First-principles data

formula	space group	method	remark	result
BaCaCdAs2	Cmc21	GGA-PBEsol	-	volume of the unit cell (Z = 4) 550.5 Å³
MoPd3Pt3	P63/m	r²SCAN	-	unit cell volume 210.7 Å³; number of formula units Z 2
Cd2SeTe	Amm2	rev-vdW-DF2	doubtful: two programs disagree under rev-vdW-DF2	conventional cell volume 221.5 Å³; number of formula units Z 2
Mg4ScS5	I4/mmm	r²SCAN	-	unit-cell volume (20 atoms) 353.2 Å³
gamma-InSe	-	PET-OMat-S+D3(BJ) (machine-learned potential)	-	unit cell volume (hexagonal axes) 351.4 Å³; number of formula units Z 6
Ti4Zn3Al	Pmmm	r²SCAN	-	volume of the conventional unit cell 124.5 Å³; number of atoms in the cell 8
SrAuAs	P-6m2	PET-MAD-S 1.6 (machine-learned potential)	-	unit cell volume 223.4 Å³; number of formula units Z 3; volume per atom 24.82 Å³
Cs2HgGeTe4	Fddd	r2SCAN+rVV10	-	unit cell volume 2678 Å³; number of formula units Z 8; volume per atom 41.85 Å³
Bi2Pb2O7	Fd-3m	TM	-	conventional cell volume 1308 Å³; number of atoms in the cell 88; volume per atom 14.86 Å³
Sc2AsPSe8	P1	vdW-DF-cx	-	unit cell volume (Z = 1) 303.7 Å³
Hg3SeTe2	P63mc	PET-MAD-S 1.6 (machine-learned potential)	-	cell volume (Z = 2) 403.8 Å³
BiAl(PO4)2	C2/m	r²SCAN	-	cell volume (Z = 2) 280.8 Å³; volume per atom 11.70 Å³